Task: estimate the DFT (r2SCAN) result for PdPt4 intermetallic [C2/m, #12].
Answer: shortest distance from Pd to its first shell of neighbours 2.771 Å and longest distance from Pd to its first shell of neighbours 2.796 Å